Calculated properties

With r2SCAN, we obtain for AlCu10Ga5In4S20 (P1) a volume of 19.6 Å3/atom.
Calculations on Ba2AuIn (P4/mmm) with r2SCAN yield a barium 5p occupation number per atom of 6.0, a centroid of the occupied Ba 5p PDOS (EF = 0) of -14.13 eV, a gold 5d occupation number per atom of 9.9, a centroid of the occupied Au 5d PDOS (EF = 0) of -4.12 eV, an indium 5s occupation number per atom of 1.7 and a centroid of the occupied In 5s PDOS (EF = 0) of -5.07 eV.